Simulation summary

In2TeS [Ima2]
functional: DFT-PBEsol
unit cell volume: 441.2 Å³
number of formula units Z: 4

K3NpO8 [P2_1/c]
functional: DFT (r2SCAN)
conventional cell volume (24 atoms): 418.1 Å³

alpha-P3N5 [C2/c]
functional: DFT (r2SCAN)
cell volume: 394.2 Å³
number of formula units Z: 4

ordered Zr0.5Ti0.5O2 [Pmc2_1]
functional: rigid-ion Morse (force field)
volume of the unit cell (12 atoms): 142.4 Å³
volume per atom: 11.87 Å³

Ga7Pt4La3 [C2/m]
functional: DFT (r2SCAN)
unit-cell volume: 551.6 Å³
number of formula units Z: 2

CuNi2O3 [Cmcm]
functional: DFT-PBE
cell volume V: 228.9 Å³
number of atoms in the cell: 24

Cu2SrO3 [Cmmm]
functional: MACE-MPA-0 (machine-learned potential)
volume of the conventional unit cell: 163.8 Å³
number of formula units Z: 2

AlSc2N3 [I4/mmm]
functional: PET-OMAD-S (machine-learned potential)
unit-cell volume (Z = 2): 123.9 Å³

Th4C3As [R-3m]
functional: DFT-PBEsol
cell volume V (hexagonal axes, 24 atoms): 492.2 Å³
volume per atom: 20.51 Å³

IrSrGe3 [I4mm]
functional: DFT (r2SCAN)
unit cell volume: 202.7 Å³
number of formula units Z: 2
volume per atom: 20.27 Å³

CaAgPb [P63/mmc]
functional: DFT (r2SCAN)
unit cell volume (Z = 2): 153.1 Å³

Sn3Mg3Se2Te4 [C2/m]
functional: DFT (r2SCAN)
unit cell volume (24 atoms): 673.4 Å³

TcRaO3 [P6_3/mmc]
functional: DFT (r2SCAN)
unit-cell volume (Z = 4): 289.8 Å³

Hf6InPb [P-6m2]
functional: TM
volume of the conventional unit cell: 171.4 Å³
number of atoms in the cell: 8

Li5Ga4Al11O10N10 [Pmc21]
functional: hybrid DFT (HSE06)
volume of the conventional unit cell (80 atoms): 834.4 Å³

Y2SiGe [Amm2]
functional: hybrid DFT (HSE06)
volume of the conventional unit cell: 176.5 Å³
number of atoms in the cell: 8

Fe4Mo2O9 [P-1]
functional: r2SCANh
unit cell volume: 313.2 Å³
number of formula units Z: 2

RhLiS2 [R-3m]
functional: DFT (r2SCAN)
volume of the unit cell (hexagonal axes, 12 atoms): 190.8 Å³

ordered Rb0.5K0.5LaTe2 [C2/m]
functional: PET-OMat-S (machine-learned potential)
unit-cell volume: 652.7 Å³
number of atoms in the cell: 16

SnSeS [Imma]
functional: PET-MAD-S 1.6 (machine-learned potential)
unit-cell volume (24 atoms): 606.4 Å³

TiK2SiO5 [C2/m]
functional: DFT (r2SCAN)
cell volume (36 atoms): 654.8 Å³
volume per atom: 18.19 Å³

In3Ag3Sb2 [Pmm2]
functional: DFT-PBE
cell volume: 211.7 Å³
number of formula units Z: 1

Ba3Sn3O8(OH)2 [Pm]
functional: r2SCAN+rVV10
cell volume (Z = 1): 241.0 Å³

Ga4Ru5W [P4/mmm]
functional: DFT (r2SCAN)
conventional cell volume (Z = 1): 137.7 Å³
volume per atom: 13.77 Å³